Computed values

With EAM (force field), we obtain for Ni3Pt4Cu (P4/mmm) a cell volume (Z = 1) of 101.2 Å³.
Calculations on RbAg5Se3 (P4/nbm) with r²SCAN yield a cell volume of 412.7 Å³ and a number of formula units Z of 2.
With BEEF-vdW, we obtain for V6RuCo (Pm-3) a cell volume (Z = 1) of 105.1 Å³.
With WC, we obtain for K2TiH6 (P-62m) a cell volume of 99.98 Å³ and a number of atoms in the cell of 9.
Calculations on Hf2CN (R-3m) with r²SCAN yield a cell volume (hexagonal axes) of 144.5 Å³, a number of formula units Z of 3 and a volume per atom of 12.04 Å³.
With PET-OMat-S (machine-learned potential), we obtain for TaNbGe (P-62m) a cell volume of 155.3 Å³, a number of formula units Z of 3 and a volume per atom of 17.25 Å³.
With MACE-MPA-0 (machine-learned potential), we obtain for AgHgAsO4 (I-4) a cell volume of 247.6 Å³, a number of formula units Z of 2 and a volume per atom of 17.68 Å³.
Calculations on Nb4Cu (Fmmm) with vdW-DF2 yield a cell volume (20 atoms) of 362.9 Å³.
Calculations on Fe4RhCo3 (P4/mmm) with MACE-MPA-0 (machine-learned potential) yield a cell volume of 97.73 Å³ and a number of atoms in the cell of 8.
Calculations on Y2Mo4O15 (P21/c) with PBE yield a cell volume of 703.5 Å³, a number of formula units Z of 2 and a volume per atom of 16.75 Å³.
With HSE06, we obtain for Mg8Ag6AlGa (I4/mmm) a cell volume of 595.3 Å³ and a number of formula units Z of 2.
Calculations on Sr2Au6Sn (C2/m) with PBEsol yield a cell volume (Z = 2) of 400.3 Å³.
With LDA, we obtain for Cs3ScBr6 (Fm-3m) a cell volume of 1589 Å³ and a number of formula units Z of 4.
Calculations on TiAl2Si (P4/nmm) with PBE yield a cell volume of 120.2 Å³, a number of formula units Z of 2 and a volume per atom of 15.03 Å³.
Calculations on Be2GeO4 (I-42d) with r²SCAN yield a cell volume of 242.5 Å³, a number of formula units Z of 4 and a volume per atom of 8.660 Å³.
Calculations on ZrNiSi2 (P4/mmm) with PET-OMat-S (machine-learned potential) yield a cell volume of 58.24 Å³, a number of formula units Z of 1 and a volume per atom of 14.56 Å³.
Calculations on ZrSnSe4 (P-3m1) with rVV10 yield a cell volume (Z = 1) of 159.9 Å³.
Calculations on CuScZr2S6 (P-31m) with r²SCAN yield a cell volume of 203.6 Å³ and a number of atoms in the cell of 10.
With PBE, we obtain for Cu3PdN (Pm-3m) a cell volume of 58.84 Å³ and a number of formula units Z of 1.
With PBEsol+D3(BJ), we obtain for Li3As (lithium arsenide) (P63/mmc) a cell volume of 116.8 Å³ and a number of atoms in the cell of 8.
With r²SCAN, we obtain for TlYTe4 (P4/nbm) a cell volume (Z = 2) of 406.1 Å³.
With r2SCAN+rVV10, we obtain for Hg5Cd5Te2S8 (P21) a cell volume of 1076 Å³, a number of formula units Z of 2 and a volume per atom of 26.89 Å³.
Calculations on AgSbS2 (silver antimony sulfide) (Pnma) with PET-OMat-S+D3(BJ) (machine-learned potential) yield a cell volume (16 atoms) of 364.3 Å³.
Calculations on CoPd3 (Pnma) with r²SCAN yield a cell volume (Z = 4) of 228.2 Å³.
With rev-vdW-DF2, we obtain for Cu2NCl (P-6m2) a cell volume of 189.9 Å³ and a number of formula units Z of 3.
With r2SCAN+U, we obtain for Pb2Fe2O5 (I-4m2) a cell volume of 602.3 Å³, a number of atoms in the cell of 36 and a volume per atom of 16.73 Å³.
With r²SCAN, we obtain for Ho5Ir4Si10 (P4/mbm) a cell volume (38 atoms) of 669.2 Å³.
Calculations on bcc chromium metal with LDA (remark: doubtful) yield a cell volume (2 atoms) of 21.59 Å³.
Calculations on Co8Mn3AlGa4 (Pm-3m) with r²SCAN yield a cell volume of 184.3 Å³ and a number of atoms in the cell of 16.
Calculations on Mo3STe5 (P3m1) with LDA yield a cell volume of 206.4 Å³ and a number of formula units Z of 1.
With r2SCAN+rVV10, we obtain for Y3NbO (Pm-3m) a cell volume of 107.4 Å³ and a number of atoms in the cell of 5.
Calculations on Li13Ge5 (P-3m1) with r²SCAN yield a cell volume (18 atoms) of 267.5 Å³.